Calculated properties

r2SCAN run on SrTe (P63/mmc), at 1.5 GPa (remark: without LO-TO splitting) finished: highest Γ-point phonon frequency = 171 cm^-1
rVV10 run on HfO8W2 (P-3m1), biaxial ε∥ = -0.8%, (0001) plane (remark: doubtful: it relaxed to a cell whose proportions differ from the given one's by over 8%; without LO-TO splitting) finished: highest Γ-point phonon frequency = 1017 cm^-1
PBEsol run on ordered ZnSe0.25S0.5Te0.25 (Cm) (remark: without LO-TO splitting) finished: highest Γ-point phonon frequency = 301 cm^-1
PET-OMat-S (machine-learned potential) run on Mo6W (I4/mmm) (remark: without LO-TO splitting) finished: highest Γ-point phonon frequency = 253 cm^-1
r²SCAN+rVV10 run on CuBC4N4 (P-43m) (remark: without LO-TO splitting) finished: highest Γ-point phonon frequency = 2318 cm^-1
PBEsol run on trirutile MgO6Ta2, uniaxial strain ∥ [110]: +0.8% (remark: without LO-TO splitting) finished: highest Γ-point phonon frequency = 870 cm^-1
PBEsol run on AlAs3Ga2 (I-4m2), pressurized to 1.5 GPa (remark: without LO-TO splitting) finished: highest Γ-point phonon frequency = 381 cm^-1
PET-MAD-S 1.6 (machine-learned potential) run on H6Mg2Sr (P-31m), (11-20)-plane biaxial strain: -2.25%, cell clamped out of plane (remark: without LO-TO splitting) finished: highest Γ-point phonon frequency = 1406 cm^-1
PBEsol run on As4Ga6PSb (P3m1) (remark: without LO-TO splitting) finished: highest Γ-point phonon frequency = 343 cm^-1
r2SCAN run on Be2CaN2 (I4/mcm) (remark: without LO-TO splitting) finished: highest Γ-point phonon frequency = 1112 cm^-1
PBEsol run on Al3Ni (Pmmm), biaxial ε∥ = -0.8%, (001) plane (remark: without LO-TO splitting) finished: highest Γ-point phonon frequency = 371 cm^-1
PBEsol run on BaF6Te (C2/m) (remark: without LO-TO splitting) finished: highest Γ-point phonon frequency = 539 cm^-1
r²SCAN+rVV10 run on HfSSe (P-3m1) (remark: without LO-TO splitting) finished: highest Γ-point phonon frequency = 320 cm^-1
r2SCAN run on CeLi8O6 (R-3) (remark: without LO-TO splitting) finished: highest Γ-point phonon frequency = 640 cm^-1
r2SCAN run on GaK3S3 (P2_1/c) (remark: without LO-TO splitting) finished: highest Γ-point phonon frequency = 366 cm^-1
HSE06 run on AuPdTi (I4mm), biaxial ε∥ = -0.5%, (110) plane (remark: without LO-TO splitting) finished: highest Γ-point phonon frequency = 221 cm^-1
r2SCAN run on CoPt (R-3m), on the lattice of RhPt (remark: without LO-TO splitting) finished: highest Γ-point phonon frequency = 239 cm^-1
r2SCAN run on GaLuNa2S4 (I-4), with the lattice vectors of LuAg2GaS4 (remark: without LO-TO splitting) finished: highest Γ-point phonon frequency = 381 cm^-1
PBEsol run on CuGe3La3 (Imm2), biaxial ε∥ = -2%, (001) plane (remark: without LO-TO splitting) finished: highest Γ-point phonon frequency = 250 cm^-1
SevenNet-0 (machine-learned potential) run on GaNiPdTi (F-43m) (remark: without LO-TO splitting) finished: highest Γ-point phonon frequency = 171 cm^-1
r2SCAN run on Ti2VMoN2 (Imm2), -3% uniaxial strain along [001], other dimensions held (remark: without LO-TO splitting) finished: highest Γ-point phonon frequency = 667 cm^-1
r2SCAN run on Li3PSe4 (I-42m) (remark: without LO-TO splitting) finished: highest Γ-point phonon frequency = 433 cm^-1
r2SCAN run on CaMgO6Ti2 (R3) (remark: without LO-TO splitting) finished: highest Γ-point phonon frequency = 747 cm^-1
MACE-MPA-0 (machine-learned potential) run on ordered Si0.5Ge0.1Sn0.4 (R3m), pressurized to 1 GPa (remark: without LO-TO splitting) finished: highest Γ-point phonon frequency = 408 cm^-1